{"formula": "Pt", "sg": "Fm-3m", "case": "at 300 K", "xc": "r2SCAN", "median free path (heat carriers) [nm]": 8.2, "median speed (heat carriers) [km/s]": 1.9, "median lifetime (heat carriers) [ps]": 3.6}